Simulation summary

DFT (r2SCAN) predicts that zirconium tantalum vanadium silicide (ZrTaVSi6) (P2) has a conventional cell volume (Z = 1) of 130.7 Å³ and a volume per atom of 14.52 Å³.
DFT (r2SCAN) gives La5ZnIn4 intermetallic (P4/mmm) a conventional cell volume (10 atoms) of 300.8 Å³.
DFT (PBEsol) gives rubidium cesium niobium oxide (Rb2CsNbO4) (Aem2) a conventional cell volume (32 atoms) of 790.0 Å³ and a volume per atom of 24.69 Å³.
SevenNet-0 (machine-learned potential) predicts that SrTe2 (I4/mcm) has a conventional cell volume (Z = 4) of 427.7 Å³ and a volume per atom of 35.64 Å³.
HSE06+D3 gives Sb2S2Se (R-3m) a conventional cell volume (hexagonal axes, 15 atoms) of 380.1 Å³ and a volume per atom of 25.34 Å³.
hybrid DFT (HSE06) predicts that Hg4As3P5 (P1) has a conventional cell volume of 296.3 Å³ and a number of atoms in the cell of 12.
r²SCAN+rVV10 predicts that ordered Ba0.5Ca0.5Te (P63/mmc) has a conventional cell volume of 296.6 Å³ and a number of atoms in the cell of 8.
DFT (PBE) predicts that AlTiTaO6 (P42nm) has a conventional cell volume of 190.8 Å³, a number of formula units Z of 2 and a volume per atom of 10.60 Å³.
DFT (r2SCAN) gives rubidium mercury indium fluoride (RbHgInF6) (P312) a conventional cell volume of 177.3 Å³ and a number of atoms in the cell of 9.
DFT (r2SCAN) gives strontium magnesium zinc germanide (SrMgZn2Ge2) (P-3m1) a conventional cell volume of 124.8 Å³, a number of formula units Z of 1 and a volume per atom of 20.80 Å³.
PBE+U predicts that magnesium manganite (I41/amd) has a conventional cell volume of 318.9 Å³, a number of atoms in the cell of 28 and a volume per atom of 11.39 Å³.
DFT (LDA) gives MnCo2In3 (P4/mmm) a conventional cell volume (Z = 1) of 87.23 Å³ and a volume per atom of 14.54 Å³.
PET-OMat-S (machine-learned potential) predicts that CoAu2In2 (P3m1) has a conventional cell volume of 98.22 Å³ and a number of formula units Z of 1.
DFT (r2SCAN) gives tricalcium tungstate (Fm-3m) a conventional cell volume of 551.0 Å³ and a number of atoms in the cell of 40.
CHGNet 0.3.0+D3(BJ) (machine-learned potential) gives Ta2O5 (I4/mmm) a conventional cell volume of 266.0 Å³ and a number of atoms in the cell of 14.
DFT (PBE) gives NbAlBi intermetallic (Cc) a conventional cell volume (24 atoms) of 531.8 Å³ and a volume per atom of 22.16 Å³.
rigid-ion Morse (force field) gives normal spinel zinc orthostannate a conventional cell volume (56 atoms) of 629.4 Å³.
r²SCAN+D3(BJ) predicts that NbW3S4Se4 (P-6m2) has a conventional cell volume of 233.8 Å³ and a number of atoms in the cell of 12.
DFT (r2SCAN) predicts that CsNaO (P4/nmm) has a conventional cell volume (6 atoms) of 128.2 Å³.
MACE-MPA-0 (machine-learned potential) gives Nb2CoAl3 (R-3m) a conventional cell volume (hexagonal axes) of 271.8 Å³ and a number of formula units Z of 3.
hybrid DFT (HSE06) predicts that B8P2As2BiSb3 (Pm) has a conventional cell volume of 247.1 Å³, a number of formula units Z of 1 and a volume per atom of 15.44 Å³.
DFT (PBE) predicts that barium mercury arsenide (BaHg2As2) (P-3m1) has a conventional cell volume of 143.3 Å³ and a number of formula units Z of 1.
DFT (r2SCAN) gives InZr2CS2 (P-3m1) a conventional cell volume of 113.8 Å³ and a number of atoms in the cell of 6.
DFT (r2SCAN) gives Na4GaAl2Si3O12I (Cc) a conventional cell volume (Z = 4) of 1472 Å³.
PET-MAD-S 1.6+D3(BJ) (machine-learned potential) gives Cu3AgCd2Ge2Se4Te4 (P1) a conventional cell volume (16 atoms) of 417.1 Å³.
DFT (r2SCAN) gives Mg2Ge2Sb3P (C2) a conventional cell volume (16 atoms) of 458.9 Å³.
DFT (PBEsol) predicts that Hf4In2CN (P-3m1) has a conventional cell volume (8 atoms) of 134.2 Å³.
PET-OMAD-S+D3(BJ) (machine-learned potential) predicts that YGaN2 (R-3m) has a conventional cell volume (hexagonal axes, 12 atoms) of 138.1 Å³ and a volume per atom of 11.51 Å³.
DFT (PBE) gives strontium hafnium ruthenium germanide (SrHfRu2Ge2) (Pmn21) a conventional cell volume (Z = 2) of 233.8 Å³.
DFT (r2SCAN) predicts that In3PAs2 (Imm2) has a conventional cell volume of 330.5 Å³ and a number of atoms in the cell of 12.
DFT (r2SCAN) predicts that Li2Mg5Ni3O10 (C2/m) has a conventional cell volume (40 atoms) of 354.4 Å³ and a volume per atom of 8.860 Å³.
r²SCAN+rVV10 predicts that Nb5S2 (I4/mmm) has a conventional cell volume of 240.0 Å³, a number of atoms in the cell of 14 and a volume per atom of 17.15 Å³.